formula & space group & system & theory & remark & result \\
\hline
Ca2AsI & R-3m & Na_Ca & r²SCAN+rVV10, against HSE06's band edges & - & EA − EV 0.56 eV; deepest defect level measured from the nearest band edge 0.56 eV \\
ordered CdTe0.25Se0.75 & Pmm2 & Cu_Cd & r²SCAN+rVV10, against HSE06's band edges & - & EA − EV 0.84 eV; deepest defect level measured from the nearest band edge 0.44 eV; defect-related photoluminescence (PL) peak energy 0.29 eV; classical barrier for nonradiative carrier capture 0.15 eV \\
ZnCN2 & I-42d & Cl_i & r²SCAN, against HSE06's band edges & - & EA − EV 1.62 eV; deepest defect level measured from the nearest band edge 1.62 eV \\
zinc-blende ZnTe & - & As_Te & a hydrogen-like model (on r²SCAN's band mass) & a hydrogen-like estimate & EA − EV 0.07 eV; deepest defect level measured from the nearest band edge 0.07 eV \\
GaZnPS & R3m & C_P & a hydrogen-like model (on r²SCAN's band mass) & a hydrogen-like estimate & EA − EV 0.06 eV; deepest defect level measured from the nearest band edge 0.06 eV \\
AlTaO4 & Pbcn & Li on Al's site & r²SCAN, against HSE06's band edges & - & EA − EV 0.91 eV; deepest defect level measured from the nearest band edge 0.91 eV \\
ordered Cd0.75Zn0.25Te & I-42m & Cu_Cd & r²SCAN+rVV10, against HSE06's band edges & - & EA − EV 0.24 eV; deepest defect level measured from the nearest band edge 0.24 eV \\